DFT results

Hf2ZrN4 [Cmcm] by HSE06 -> Nv*K* for holes (HSE06) 1.8, hole mass mh along the lowest-mass direction with the HSE06 hybrid functional 0.36 m0, largest principal hole effective mass (HSE06) 3.87 m0, HSE06 minimum direct VB1–VB2 splitting near the VBM 0.27 eV, assured HSE06 complexity factor for holes 1.8, assured DOS mass md* for holes from HSE06 1.28 m0
CaZnOS [P63mc] by HSE06 -> Nv*K* for holes (HSE06) 1.2, hole mass mh along the lowest-mass direction with the HSE06 hybrid functional 0.76 m0, largest principal hole effective mass (HSE06) 3.14 m0, HSE06 minimum direct VB1–VB2 splitting near the VBM 0.05 eV, assured HSE06 complexity factor for holes 1.2, assured DOS mass md* for holes from HSE06 1.12 m0
stannite-type Cu₂CdSnTe₄ by HSE06 -> Nv*K* for holes (HSE06) 1.0, hole mass mh along the lowest-mass direction with the HSE06 hybrid functional 0.40 m0, largest principal hole effective mass (HSE06) 0.43 m0, HSE06 minimum direct VB1–VB2 splitting near the VBM 0.04 eV, assured HSE06 complexity factor for holes 1.0, assured DOS mass md* for holes from HSE06 0.41 m0
Ca3AsBr3 [Pm-3m] by HSE06 -> Nv*K* for holes (HSE06) 1.8, hole mass mh along the lowest-mass direction with the HSE06 hybrid functional 0.53 m0, largest principal hole effective mass (HSE06) 0.53 m0, HSE06 minimum direct VB1–VB2 splitting near the VBM 0.00 eV, assured HSE06 complexity factor for holes 1.8, assured DOS mass md* for holes from HSE06 0.77 m0